Zn2MnF6 in R3 / r²SCAN+U / convex hull distance ΔE_hull: 69 meV/atom / theoretical density: 4.28 g/cm³